First-principles data

KAg2MoCl8 (potassium silver molybdenum chloride) in P-1 was studied in r2SCAN+U+rVV10, where its energy above the convex hull equals 55 meV per atom, its density of states at the Fermi level equals 0.11 per eV per atom, its band-structure Sommerfeld coefficient γ_band equals 3.0 mJ/(mol K²) and its ρ_calc equals 3.58 g/cc. Within DFT (r2SCAN), Y2MgGeC in P4/mmm is found to have an energy above the convex hull of 55 meV per atom, an E_coh of 4.88 eV per atom, a density of states at the Fermi level of 0.08 per eV per atom, a band-structure Sommerfeld coefficient γ_band of 1.00 mJ/(mol K²) and a ρ_calc of 4.71 g/cc. Within DFT (r2SCAN), Ca2C (calcium carbide) in P4/mmm is found to have an energy above the convex hull of 87 meV per atom, an E_coh of 4.00 eV per atom, a density of states at the Fermi level of 0.85 per eV per atom, a band-structure Sommerfeld coefficient γ_band of 6.00 mJ/(mol K²) and a ρ_calc of 1.80 g/cc. ZrTa2Si (zirconium tantalum silicide) in Cmcm was studied in DFT (r2SCAN), where its energy above the convex hull equals 74 meV per atom, its E_coh equals 7.08 eV per atom, its density of states at the Fermi level equals 0.55 per eV per atom, its band-structure Sommerfeld coefficient γ_band equals 5.20 mJ/(mol K²), its ρ_calc equals 11.01 g/cc and its formation enthalpy with spin-orbit coupling equals -0.519 eV per atom. Within DFT (r2SCAN), CsNiNp2S4 in Cmcm is found to have an energy above the convex hull of 18 meV per atom, an E_coh of 4.95 eV per atom, a density of states at the Fermi level of 0.35 per eV per atom, a band-structure Sommerfeld coefficient γ_band of 6.56 mJ/(mol K²), a ρ_calc of 6.61 g/cc and a formation enthalpy with spin-orbit coupling of -1.673 eV per atom. Within DFT (r2SCAN), pyrite-type PdAs2 is found to have an energy above the convex hull of 0.0 meV per atom, an E_coh of 3.63 eV per atom, a density of states at the Fermi level of 0.15 per eV per atom, a band-structure Sommerfeld coefficient γ_band of 1.02 mJ/(mol K²) and a ρ_calc of 7.77 g/cc. In the lab, PdAs2 (Pa-3) shows a density of 7.9 g/cm³. NiTeSe2 in R-3m was studied in DFT (r2SCAN), where its energy above the convex hull equals 87 meV per atom, its E_coh equals 3.15 eV per atom, its density of states at the Fermi level equals 0.52 per eV per atom, its band-structure Sommerfeld coefficient γ_band equals 4.92 mJ/(mol K²), its ρ_calc equals 6.31 g/cc and its formation enthalpy with spin-orbit coupling equals -0.160 eV per atom. Within DFT (r2SCAN), Sc2Cu3Ga4 intermetallic in Cmce is found to have an energy above the convex hull of 41 meV per atom, an E_coh of 3.88 eV per atom, a density of states at the Fermi level of 0.54 per eV per atom, a band-structure Sommerfeld coefficient γ_band of 11.43 mJ/(mol K²) and a ρ_calc of 6.64 g/cc.